Q: What does r²SCAN give for La6IrPt5 [C2/m]?
A: The V/N is 26.8 Å³/atom.

Q: What does HSE06+BSE give for BCl [#137] (under 2 GPa)?
A: The lowest direct exciton binding energy is 1.958 eV and the excitation energy of the lowest-lying bright excitonic state is 3.388 eV.

Q: What does r²SCAN, from the elastic constants give for the sodium gadolinium selenide NaGd$_{2}$Se$_{3}$ [#71]?
A: The polycrystalline P-wave velocity V$_{P}$ is 4.10 km/s, the shear-wave speed in the polycrystal is 2.40 km/s and the Debye temperature (T$_{D}$) derived from the elastic tensor is 265 K.

Task: estimate the vdW-DF2 result for PbHgSeTe [P2/m].
Answer: average DOS within approximately ±0.2 eV of the Fermi level 0.247 states/eV per atom

Task: estimate the r²SCAN result for Ca2La3Mg2 [Cmmm].
Answer: cohesive energy (E$_{coh}$) 2.77 eV/atom and mass density 3.67 g/cc

Q: What does r²SCAN+rVV10 with HSE06 band edges give for SnSe2 on WTe2 (remark: unreliable, as it has next to no gap)?
A: The CBO (top layer relative to the bottom layer) is -1.15 eV.

Q: What does r²SCAN+rVV10 give for Cr(O$_{2}$)F$_{4}$ [#2]?
A: The mean atoms-in-molecules (AIM) charge on Cr is 2.24 e, the mean atoms-in-molecules (AIM) charge on O is 0.06 e and the mean atoms-in-molecules (AIM) charge on F is -0.59 e.

Q: What does r²SCAN give for a neutral Cu vacancy in KCuSe [P63/mmc]?
A: The vacancy-induced Δμ$_{tot}$ is 0.00 Bohr magnetons.

Q: What does r²SCAN give for Pd$_{8}$InAl$_{2}$ intermetallic [#12]?
A: The Pd 4d contribution to N(E$_{F}$) in states per eV per Pd atom is 0.26, the In 5s contribution to N(E$_{F}$) in states per eV per In atom is 0.081, the In 5p contribution to N(E$_{F}$) in states per eV per In atom is 0.34 and the Al 3p contribution to N(E$_{F}$) in states per eV per Al atom is 0.31.

Q: What does r²SCAN+rVV10 give for the potassium indium neptunium selenide K$_{4}$InNp$_{3}$Se$_{8}$ [#166]?
A: The Np 5f electron count per atom (filled states) is 4.2, the centre of gravity of the occupied Np 5f states with respect to the Fermi energy is -0.49 eV, the Se 4p electron count per atom (filled states) is 4.8 and the centre of gravity of the occupied Se 4p states with respect to the Fermi energy is -2.64 eV.

Q: What does r²SCAN+rVV10 with HSE06 band edges give for Ge vacancy in β-GeSe2 [P21/c] (site 4e at 0.17 0.15 0.28) (remark: further charges may be stable)?
A: The unpaired-electron count n$_{unp}$ at a net charge of +2 is 0.00, the unpaired-electron count n$_{unp}$ at a net charge of +1 is 1, the unpaired-electron count n$_{unp}$ at a net charge of 0 is 0.00 and the unpaired-electron count n$_{unp}$ at a net charge of -2 is 0.00.

Q: What does r²SCAN give for the barium scandium hafnium oxide Ba$_{3}$ScHf$_{2}$O$_{9}$ [#164]?
A: The density of states at the Fermi level is 0.37 per eV per atom.